| Formula | Space group | Theory | Remark | Result |
|---|---|---|---|---|
| Al3PtSr | Pnma | r2SCAN | - | unscreened Drude plasma energy 3.58 eV; minimum unscreened plasma energy over polarizations 2.76 eV; lowest plasmon energy ħω_pl 14.01 eV; localised surface plasmon Q factor (−ε_1/ε_2) for 633 nm light 0.08; total solar absorptance of an opaque surface 43 %; visible light transmittance of a 10 nm film 29 % |
| La4Pd3Pt3Y2 | I4/mmm | PET-MAD-S 1.6 (machine-learned potential) | - | E_form -1.03 eV/atom |
| Ge2S2Sb2Te3 | R3m | rev-vdW-DF2 | without LO-TO splitting | top zone-centre optical mode 229 cm-1 |
| BiCu5Pd6 | Cmmm | r2SCAN | - | average QTAIM atomic volume of Pd 16.1 Å^3; average QTAIM atomic volume of Cu 11.4 Å^3; average QTAIM atomic volume of Bi 18.1 Å^3 |
| HfSc2Se4 | Cmmm | r2SCAN | - | colour parameter L* 49; CIE a* -8; yellowness (b*) -18; CIELAB chroma C* 19 |
| MgNi2Sb2Ti | I-42d | HSE06 | - | E_form -0.67 eV/atom |
| famatinite-type In0.25Ga0.75P | I-42m | r2SCAN | - | magnetic moment per atom 0.00 Bohr magnetons per atom |
| GaAs(110) covered by Tl | - | r²SCAN with HSE06 band edges | this method failed a lab check: a barrier's change between two contacts on one III–V crystal; this method failed a lab check: a barrier's change between two nitrides or other such compounds on Si or Ge | barrier height Φ_Bn 0.857 eV; barrier height Φ_Bp 0.368 eV |